compound, symmetry, method, result
Sr2LaGaO5, Pna21, r²SCAN, unit cell volume (36 atoms) 541.4 Å³
trigonal Ag₇Pd₂, P-31m, r²SCAN, unit cell volume (Z = 1) 149.8 Å³; volume per atom 16.65 Å³
orthorhombic GaY, Cmcm, r²SCAN, volume of the unit cell (Z = 4) 191.0 Å³
La3SnC, Pm-3m, r²SCAN, unit cell volume (Z = 1) 142.4 Å³
tetragonal CO₂, P4₂/mnm, LDA, volume of the conventional unit cell (Z = 2) 69.44 Å³
monoclinic Mg₄Mn₅As₆O₂₄, Pc, r2SCAN+U, volume of the unit cell (Z = 2) 979.7 Å³
MgAu2SnO4, Pnnm, HSE06, conventional cell volume 214.7 Å³; number of atoms in the cell 16
orthorhombic FeCsF₄, Cmcm, PBE, conventional cell volume 504.5 Å³; number of formula units Z 4
orthorhombic Ca₂OF₂, Cmmm, PBEsol, cell volume V 143.6 Å³; number of formula units Z 2
orthorhombic TiCl₂, Fmm2, r2SCAN+rVV10, unit cell volume 230.9 Å³; number of atoms in the cell 12
tetragonal K₂TeO₄, I4/mmm, r²SCAN, volume of the unit cell (14 atoms) 208.4 Å³
double perovskite RuYbBa₂O₆, -, MACE-MPA-0 (machine-learned potential), unit-cell volume 589.3 Å³; number of formula units Z 4
monoclinic NaSbSe₂, C2/m, PBEsol, volume of the unit cell 202.4 Å³; number of atoms in the cell 8; volume per atom 25.31 Å³
orthorhombic RuCoSi, Pnma, r²SCAN, unit cell volume 143.5 Å³; number of formula units Z 4; volume per atom 11.96 Å³
cubic Ni₇Mo, Fm-3m, r²SCAN, unit-cell volume 355.2 Å³; number of atoms in the cell 32; volume per atom 11.10 Å³
rhombohedral Al₂In₃NAs₄, R3m, PBEsol, unit cell volume (hexagonal axes) 695.0 Å³; number of atoms in the cell 30; volume per atom 23.17 Å³